First-principles data

According to r2SCAN+rVV10, NpIBr₃ (space group Pmma, no. 51) has an n-type DOS effective mass of 10 m0, a conduction band effective density of states Nc at 300 K of 8.5e+20 per cm³, an energy separation to the next conduction band of the same spin of 0.00 eV, a hole mass of 1.9 m0, a hole DOS effective mass of 3.9 m0 and an effective density of states for holes at T = 300 K of 1.9e+20 per cm³. According to DFT-r2SCAN, the Y-Zn-Al compound Y₂Zn₅Al₃ (space group P4̄m2, no. 115) has a reflectance at a wavelength of 450 nm of 57 %, a reflectance at a wavelength of 550 nm of 58 %, a reflectance at a wavelength of 633 nm of 57 % and a reflectance at a wavelength of 650 nm of 57 %.